crystal	space group	system	functional	result
Sm2CoS2O14Te2	No. 2	temperature: 300 K	r²SCAN+U	volumetric heat capacity at constant volume 2.08 MJ/(m³ K); third-order force as a percentage of the second-order force for classical thermal displacements 14
Zn2AuRh	No. 139	-	r²SCAN	number of electrons in occupied 4d states per Rh atom 8.8; band center ε_4d − EF of occupied Rh states -2.14 eV; number of electrons in occupied 5d states per Au atom 9.7; band center ε_5d − EF of occupied Au states -5.40 eV; number of electrons in occupied 3d states per Zn atom 10; band center ε_3d − EF of occupied Zn states -7.55 eV
V6CoPt	Pm-3	-	r²SCAN	number of electrons in occupied 3d states per V atom 4.0; band center ε_3d − EF of occupied V states -1.87 eV; number of electrons in occupied 3d states per Co atom 7.8; band center ε_3d − EF of occupied Co states -2.43 eV; number of electrons in occupied 5d states per Pt atom 8.7; band center ε_5d − EF of occupied Pt states -5.18 eV
ZrCuCsS3	No. 63	-	HSE	cell volume per atom 24.2 Å3/atom